{"compound": "magnesium indium phosphide (MgIn2P2)", "space_group": "P63/mmc", "method": "DFT (PBEsol)", "volume of the conventional unit cell (Z = 2) [Å³]": 224.3}
{"compound": "Ba2MgWO6", "space_group": "I4/mmm", "method": "TM", "unit-cell volume [Å³]": 266.0, "number of formula units Z": 2}
{"compound": "Sb", "space_group": "I41/amd", "method": "DFT (LDA)", "unit-cell volume (4 atoms) [Å³]": 110.9, "volume per atom [Å³]": 27.72}
{"compound": "BaAl2ZrO6", "space_group": "P4/mmm", "method": "DFT (PBE)", "conventional cell volume (Z = 1) [Å³]": 108.1}